Cr5C2Se in Cmmm, #65 by r²SCAN (remark: the magnetic order is undecided) -> total spin moment per formula unit 2.78 μB
BeMnAlBO6 in P21/c, #14 by r2SCANh -> total spin moment per formula unit 0.00 μB
HfTiV2O8 in P2 by r²SCAN (remark: another spin order may be lower) -> total spin moment per formula unit 2.00 μB
SrCaLaBiO6 in Pc, #7 by r²SCAN -> total spin moment per formula unit 0.00 μB
RaCoTeO6 in C2, #5 by r2SCAN+U -> total spin moment per formula unit 0.00 μB
Gd2Cu2Cd in P4/mbm, #127 by r²SCAN -> total spin moment per formula unit 15.46 μB
Si3O4N2H2 in I-42m by r2SCAN+rVV10 -> total spin moment per formula unit 0.00 μB
K2Ni3F8 in C2/m, #12 by r2SCAN+U -> total spin moment per formula unit 6.00 μB
Na3Cd2Bi3 in Cmcm by r2SCAN+rVV10 -> total spin moment per formula unit 0.00 μB
Zr2VIn2 in P4/mbm, #127 by PBE -> total spin moment per formula unit 0.00 μB
TbAs3Se6 in P21/m, #11 by r2SCAN+rVV10 (remark: 4f moments left out) -> total spin moment per formula unit 0.00 μB
RbCu2SiS2F3 in P-4, #81 by HSE06 -> total spin moment per formula unit 0.00 μB
Pd2As in C2/c, #15 by PBEsol -> total spin moment per formula unit 0.00 μB
Gd2GeI2 in P-3m1, #164 by r2SCAN+rVV10 -> total spin moment per formula unit 0.00 μB
Sc2TaMoC4 in R-3m by r²SCAN -> total spin moment per formula unit 0.00 μB
Sr2CoWO6 in C2/m, #12 by r2SCAN+U -> total spin moment per formula unit 0.00 μB
Ru10Ir17 in F-43m by r²SCAN -> total spin moment per formula unit 0.00 μB
Pt4Ag in R-3m, #166 by optB86b-vdW -> total spin moment per formula unit 0.00 μB
IrCo2Al in Immm by PBEsol (remark: another spin order may be lower) -> total spin moment per formula unit 3.35 μB
DySH in P-6m2, #187 by SCAN+rVV10 (remark: other calculations of this phase find no net moment) -> total spin moment per formula unit 5.00 μB
Ni5Sn in Cmmm, #65 by AM05 -> total spin moment per formula unit 0.81 μB
Cr6Co3NiSi2C2 in Pmm2 by r²SCAN -> total spin moment per formula unit 4.74 μB
haydeeite (Cu3Mg(OH)6Cl2) by rVV10 -> total spin moment per formula unit 1.00 μB
K2SnBr6 in P21 by PBEsol -> total spin moment per formula unit 0.00 μB
Co3CuAl2 in P4mm, #99 by LDA (remark: another spin order may be lower) -> total spin moment per formula unit 2.25 μB
PbMoO3Se in Amm2 by PBEsol -> total spin moment per formula unit 0.15 μB
PdSbO4 in P2/c by r²SCAN -> total spin moment per formula unit 0.00 μB
Na6TlSr18Ru5O36 in P-3 by r²SCAN (remark: the magnetic order is undecided) -> total spin moment per formula unit 4.81 μB
Hg2S2O6 in P-1, #2 by rev-vdW-DF2 -> total spin moment per formula unit 0.00 μB
NbMoO2 in Cmc21, #36 by r²SCAN (remark: the magnetic order is undecided) -> total spin moment per formula unit 0.71 μB
Ra3Hf8N12 in P-3m1, #164 by r²SCAN -> total spin moment per formula unit 0.00 μB
Rh6Ga5 in Immm, #71 by r²SCAN -> total spin moment per formula unit 0.00 μB